DFT results

According to DFT-r2SCAN, hexagonal DyPdSb (No. 186) has an E_form of -1.20 eV/atom.

At the r2SCAN+rVV10 level, silica (110) [I-42d] grown on orthorhombic tin sesquisulfide (001) shows a shortest nearest-neighbour distance across the interface of 2.08 Å.

At the SOGGA level, rhombohedral ordered Cd0.4Hg0.6S (No. 160) (-1.2% uniaxial strain along [1-100]) shows an E_strained − E_unstrained of 0.529 meV/atom and a σ (uniaxial, tension positive) of -0.528 GPa.

At the HSE06 + spin-orbit coupling level, conduction electrons in rhombohedral ordered Mg0.2Cd0.8Se (No. 160) shows a Seebeck coefficient at 900 K and a carrier concentration of 1e+18 cm⁻³ of -383 μV/K, a Seebeck coefficient at 900 K and a carrier concentration of 1e+19 cm⁻³ of -196 μV/K and a Seebeck coefficient at 900 K and a carrier concentration of 1e+20 cm⁻³ of -61 μV/K.

At the TM level, monoclinic Mg3Sn3Se2Te4 (No. 12) (remark: doubtful: it includes the strain energy of another functional's geometry) shows an E_form of -0.63 eV/atom.

At the DFT-PBEsol level, monoclinic IrN2 (No. 14) (+2.4% biaxial strain in the (010) plane) shows a minimum optical phonon frequency ω_min at the Γ point (imaginary modes negative) of 166.7 1/cm.

At the r2SCAN+rVV10 level, monoclinic Sr6Te3SeS2 (No. 12) shows a V/N of 32.4 Å3/atom.

At the r2SCAN+rVV10 level, amorphous Hf54Si39Al7 oxynitride with 50% N (remark: a learned potential made the glass; this method failed its lab check; its conductivities tend to be low) shows an Allen-Feldman thermal conductivity at 600 K of 0.869 W m⁻¹ K⁻¹.

According to DFT-r2SCAN, tetragonal BeAl2SiN4 (No. 121) has a specific heat capacity at constant volume cV (T = 298 K) of 0.755 J/g·K.

At the DFT-r2SCAN level, orthorhombic FeSiB (No. 58) shows a theoretical density of 4.83 g/cm³, a decomposition energy (negative if stable) of 276 meV/atom, a cohesive energy Ec of 5.13 eV/atom and a density of states at the Fermi level of 0.08 per eV per atom.

According to r2SCAN+U, hexagonal Zn2Mn3O8 (No. 186) (at 600 K) has a phonon thermal conductivity along the a axis of 7.6 W m⁻¹ K⁻¹, a phonon thermal conductivity along b of 7.6 W m⁻¹ K⁻¹ and a κL along c of 4.0 W m⁻¹ K⁻¹.

According to DFT-r2SCAN, orthorhombic BaFe2N2 (No. 72) has an average iron spin moment with its induced spin polarisation included of 2.97 μB.